Formula; Space group; Case; Method; Remark; Result
MgSb2Se4; C2/m; -; r²SCAN+rVV10 shifted to the HSE06 gap; -; "long-wavelength refractive index 3.81; electronic dielectric constant 14.5; 589 nm refractive index 4.82; zero-frequency electronic birefringence Δn(0) 0.310; birefringence Δn at 589 nm 0.885; direct-transition absorption onset at α = 1 × 10⁴ cm⁻¹ 1.29 eV"
tetragonal Ba₂AuTe₂F₂; P4̄m2; -; r²SCAN+rVV10; -; "volume-normalized absorption cross section of a small nanosphere in water (400–700 nm) 4.8 μm²/μm³; volume-normalized absorption cross section of a small nanosphere in water (700–1350 nm) 8.1 μm²/μm³"
K4BeP2; R-3m; -; r²SCAN+rVV10; -; "average phonon frequency of the K atoms 104 cm^-1; average phonon frequency of the Be atoms 478 cm^-1; average phonon frequency of the P atoms 192 cm^-1"
pyrite-type platinum diphosphide; Pa3̄; -; r²SCAN+SOC; -; "undoped electrical conductivity over relaxation time at 600 K 5.4e-05 ×10¹⁸ per Ω m s; undoped electrical conductivity over relaxation time at 900 K 0.0085 ×10¹⁸ per Ω m s"
orthorhombic LiRu₂Ga₃; Cmmm; -; DFT (r2SCAN); -; density of states at the Fermi level 0.32 per eV per atom
orthorhombic CuAlZrS₄; Imma; -; DFT (r2SCAN); -; "size of the Al NMR quadrupolar coupling CQ 4.74 MHz; max. NQR freq. (Al) 1.39 MHz; principal EFG component Vzz at the Zr site 2.56 ×10²¹ V/m²; ηQ(Zr) 0.31; size of the Zr NMR quadrupolar coupling CQ 10.9 MHz; max. NQR freq. (Zr) 3.21 MHz"
cubic PdAsSe; P2₁3; -; DFT (r2SCAN); -; bulk modulus B0 104 GPa
trigonal Mg₂ZnO₃; P3̄m1; -; RPA@r²SCAN; doubtful: it includes the strain energy of another functional's geometry; heat of formation -2.60 eV/atom
hexagonal boron nitride; -; carbon incorporated on the nitrogen sublattice next to a missing boron atom; hybrid DFT (HSE06); C_N–v_B can rearrange into a lower defect; "M_tot (q = -1) 1 μB; M_tot (q = -2) 0 μB"
triclinic Ba₃SrSb₂O₉; P1̄; T/K = 300; DFT (r2SCAN); -; "cubic anharmonic force as a percentage of the harmonic force at classical thermal displacements 16; four-phonon percentage of the total scattering rate of heat-carrying phonons 19; off-diagonal contribution to lattice thermal conductivity in percent 52"
triclinic C₂₈H₂₆Sn₂; P1̄; -; SevenNet-0+D3(BJ) (machine-learned potential); -; softest optical mode frequency at q = 0 (negative if unstable) 18.51 cm^-1
monoclinic PaVO₄F; C2/m; -; r²SCAN shifted to the HSE06 gap; -; "refractive index n at 50° from [100] (λ = 589 nm) 2.24; index of refraction at 589 nm for light polarized 33° from the c-axis 2.30; refractive index at 589 nm for light polarized along b 2.37"
orthorhombic AgHg₂BS₄; Pmn2₁; -; hybrid DFT (HSE06); -; "electronic dielectric constant 7.12; refractive index n 2.67; refractive index anisotropy (Δn) 0.131; normal-incidence reflectivity from ε∞ 0.207; electronic polarisability 26.7 Å³ per formula unit"
rhombohedral SnBiP₂; R3̄m; -; DFT (r2SCAN); -; "normalized first moment of the occupied Bi 6p projected density of states about EF -4.07 eV; P 3p orbital occupancy per atom 3.7; normalized first moment of the occupied P 3p projected density of states about EF -3.17 eV"
MgPd2Ga2; P4/mbm; -; DFT (r2SCAN); -; density of states at the Fermi level 0.23 per eV per atom
orthorhombic Ti₃SnO₈; Cmmm; light: sun, lifetime: 1, gap: HSE06, bands: semilocal; AMSET (on r²SCAN+U's bands); -; "electron drift mobility in the PV cell 34.1 cm²/Vs; hole mobility μp in the solar cell 21.5 cm²/Vs"